First-principles data

Formula; Space group; Case; Theory; Remark; Result
LiZn₁₂; I4/mmm; (101) facet; RPBE; relaxed again to a volume 10% larger than its try's; "adsorption energy of H by RPBE -0.06 eV; adsorption energy of OH by RPBE -0.74 eV; adsorption energy of H less that of OH by RPBE 0.69 eV"
LaTh₃CN₃; Pm3̄m; (100) facet; RPBE; -; adsorption energy of H by RPBE -0.12 eV